Crystal	Symmetry	System	Functional	Remark	Result	measured
half-Heusler RhTiSb	-	-	r²SCAN	-	mean on site force constant (Ti) 152 N/m; mean on site force constant (Rh) 199 N/m; mean on site force constant (Sb) 199 N/m	-
YBaTe2	R-3m	-	MACE-MPA-0 (machine-learned potential)	-	volume 35.4 Å³ per atom	-
calcium hydride iodide	P4/nmm	-	r2SCAN+rVV10	without LO-TO splitting	top optical phonon 981 cm⁻¹	-
Y2SiBr2	P-3m1	-	r²SCAN	-	r2SCAN gap without the coupling 0.17 eV	-
CdCu2SiTeSe3	Cm	V_Se center, 2a site (0.89, 0, 0.74), most favorable growth conditions for the defect	r2SCAN with HSE06 band edges	-	formation energy with Fermi level at valence band top (charge 0) 1.79 eV; formation energy with Fermi level at valence band top (charge -2) 4.60 eV	-
hexagonal Fe7C3	-	-	r²SCAN	-	mean Bader basin volume (Fe) 9.3 Å³; mean Bader basin volume (C) 8.7 Å³	-
SrBa2S3	P-3m1	holes	HSE06 + SOC	-	highest power factor over relaxation time (with a coefficient of at least 100 microvolt per K, 300 K) 14 ×10¹⁰ W/(m K² s)	-
orthorhombic cesium orthomolybdate	-	-	r²SCAN	-	shear modulus 7.9 GPa; Young's modulus 21.2 GPa; Poisson ratio 0.34; density 4.35 g/cm³; hydrostatic bulk modulus 21.7 GPa; universal anisotropy index 1.6	density = 4.36 g/cm³ (orthorhombic, ceramic, 298 K, theoretical density from X-ray lattice parameters, powder XRD)